{"formula": "BaLa₅In₄", "sg": "P4/mmm", "xc": "DFT (r2SCAN)", "CIE 1976 lightness": 81, "a* value": -3, "CIELAB b*": 1, "CIELAB chroma C*": 3}
{"formula": "YNi2Zn4", "sg": "P42/mnm", "xc": "DFT (r2SCAN)", "CIE 1976 lightness": 81, "a* value": 4, "CIELAB b*": 3, "CIELAB chroma C*": 5}
{"formula": "Ca₂AgZn₅", "sg": "Cmcm", "xc": "DFT (r2SCAN)", "CIE 1976 lightness": 89, "a* value": 1, "CIELAB b*": 2, "CIELAB chroma C*": 2}
{"formula": "MgZr₂Pt₉", "sg": "P4/mmm", "xc": "DFT (r2SCAN)", "CIE 1976 lightness": 82, "a* value": 1, "CIELAB b*": -3, "CIELAB chroma C*": 3}